First-principles data

| Crystal | Space group | Method | Result |
|---|---|---|---|
| Ta3GaN | Cmcm, No. 63 | r2SCAN meta-GGA | energy above hull (E_hull) 48 meV atom⁻¹; cohesive energy of the solid 7.02 eV/atom; N(E_F) 0.38 per eV per atom; bare electronic specific heat coefficient γ 4.45 mJ/(mol K²); mass per unit volume 14.59 g/cc; formation energy E_f calculated with spin–orbit coupling (SOC) -0.724 eV/atom |
| Y2PdS | Cmcm | r2SCAN meta-GGA | energy above hull (E_hull) 0.0 meV atom⁻¹; cohesive energy of the solid 5.42 eV/atom; N(E_F) 0.48 per eV per atom; bare electronic specific heat coefficient γ 4.56 mJ/(mol K²); mass per unit volume 5.97 g/cc |
| Na3MgF6 | R-3, No. 148 | r2SCAN meta-GGA | energy above hull (E_hull) 88 meV atom⁻¹; cohesive energy of the solid 3.88 eV/atom; N(E_F) 1.00 per eV per atom; bare electronic specific heat coefficient γ 23.6 mJ/(mol K²); mass per unit volume 2.57 g/cc |
| AgAu5Ga | P4/mmm, No. 123 | r2SCAN meta-GGA | energy above hull (E_hull) 13 meV atom⁻¹; cohesive energy of the solid 3.35 eV/atom; N(E_F) 0.29 per eV per atom; bare electronic specific heat coefficient γ 4.76 mJ/(mol K²); mass per unit volume 15.33 g/cc; formation energy E_f calculated with spin–orbit coupling (SOC) -0.086 eV/atom |
| Sc2MgCo5B2 | P4/mbm | r2SCAN meta-GGA | energy above hull (E_hull) 56 meV atom⁻¹; cohesive energy of the solid 4.89 eV/atom; N(E_F) 0.41 per eV per atom; bare electronic specific heat coefficient γ 9.7 mJ/(mol K²); mass per unit volume 6.19 g/cc |
| Cu2AsSeS2 | Cmc2_1, No. 36 | r2SCAN meta-GGA | energy above hull (E_hull) 78 meV atom⁻¹; cohesive energy of the solid 3.38 eV/atom; N(E_F) 0.56 per eV per atom; bare electronic specific heat coefficient γ 7.92 mJ/(mol K²); mass per unit volume 4.68 g/cc |
| NiPd2Cu3 | P-1 | r2SCAN meta-GGA | energy above hull (E_hull) 68 meV atom⁻¹; cohesive energy of the solid 4.12 eV/atom; N(E_F) 0.59 per eV per atom; bare electronic specific heat coefficient γ 8.34 mJ/(mol K²); mass per unit volume 10.17 g/cc |
| Sc4NiRh2Pt | R-3m | r2SCAN meta-GGA | energy above hull (E_hull) 28 meV atom⁻¹; cohesive energy of the solid 5.63 eV/atom; N(E_F) 0.47 per eV per atom; bare electronic specific heat coefficient γ 8.88 mJ/(mol K²); mass per unit volume 7.97 g/cc; formation energy E_f calculated with spin–orbit coupling (SOC) -0.960 eV/atom |